At the optB86b-vdW+U level, a 2D form of VSe₂ shows a maximum site-projected spin moment of 1.249 μ_B.
According to DFT-r2SCAN, In₂CoSiO₆ (space group R3) has a maximum site-projected spin moment of 2.682 μ_B.
At the DFT-r2SCAN level, H₄NiO₂Br₂ (space group C2/m) shows a maximum site-projected spin moment of 1.647 μ_B.
At the DFT-r2SCAN level, V₂Sc₂O₇ (space group C2/m) shows a maximum site-projected spin moment of 0.834 μ_B.
At the DFT-r2SCAN level, CuZnBa₄F₁₂ (space group C2/m) shows a maximum site-projected spin moment of 0.770 μ_B.
According to DFT-r2SCAN, HNiOF (space group R3m) (spins parallel) has a maximum site-projected spin moment of 1.723 μ_B.
At the DFT (LDA) level, PrSF (space group P4/nmm) shows a maximum site-projected spin moment of 1.971 μ_B.
At the DFT-r2SCAN level, NbTaV₂O₈ (space group Immm) shows a maximum site-projected spin moment of 1.604 μ_B.